First-principles data

CeK2Br4F2 [C2/m] by HSE06 => calculated minimum direct energy gap 2.26 eV, calculated band-gap energy (incl. SOC) 2.17 eV
pyrochlore Y2Ge2O7 [Fd-3m], hydrogen interstitial (H_i) by DD-RSH-CAM => (+/−) defect level above the top of the valence band 5.23 eV, (+/−) defect level below the bottom of the conduction band 1.32 eV
double perovskite OsCrSr2O6 [R-3], temperature: 600 K by r2SCAN+U => phonon frequency below which 50% of the heat is carried for a grain size of 100 nm 106 cm^-1, phonon frequency below which 90% of the heat is carried for a grain size of 100 nm 347 cm^-1
Hf2N2Se [Immm] by PBEsol => ΘD (elastic) 342.0 K
K0.5Na0.5Ta0.5Nb0.5O3/Bi0.5Y0.5ScO3 heterostructure on SrTiO3(001) by a dielectric-dependent hybrid + SOC => hole barrier from K0.5Na0.5Ta0.5Nb0.5O3 into Bi0.5Y0.5ScO3 -1.09 eV, calculated band gap Eg of K0.5Na0.5Ta0.5Nb0.5O3 3.52 eV, calculated band gap Eg of Bi0.5Y0.5ScO3 4.16 eV
Sc2MgPt4Zn [R-3m] by r2SCAN => wavelength of the dip in R(λ) 400 nm, R at the reflectance dip 31 %
PdSc6P2S3 [C2/m] by r2SCAN => average interband ε₂ between 800 and 2500 nm 26
ordered Ba0.5Sr0.5As [P-62m] by r2SCAN+rVV10 => 11 component of the elastic stiffness tensor in Voigt notation 68.8 GPa, 12 component of the elastic stiffness tensor in Voigt notation 33.0 GPa, 13 component of the elastic stiffness tensor in Voigt notation 24.9 GPa, 33 component of the elastic stiffness tensor in Voigt notation 63.0 GPa, 44 component of the elastic stiffness tensor in Voigt notation 22.0 GPa
Ga5RhU [P4/mmm] by r2SCAN => absolute value of the spin moment μS at the U site (SOC included) 2.07 μ_B
Im-3m Na(100) on Pm-3m TiTc(100) by r2SCAN+rVV10 => work of separation W_sep 1.52 J/m², shortest interatomic distance across the interface 3.01 Å, contact potential difference Φ(Na) − Φ(TiTc) -1.54 eV
A15 Nb3Pt [Pm-3n] by PBEsol + SOC => energy below which phonons contribute half of the electrical resistivity at 77 K 11 meV
C34H42N6NiS4 [P-1], at 2 GPa by r2SCAN+D3(BJ) => lowest ω_opt(Γ) (< 0 if imaginary) 34.83 cm^-1